Calculated properties

crystal	symmetry	functional	unit cell volume (hexagonal axes, 30 atoms) [Å³]	volume per atom [Å³]
Al2S3	R-3c	MACE-MPA-0 (machine-learned potential)	527.1	17.57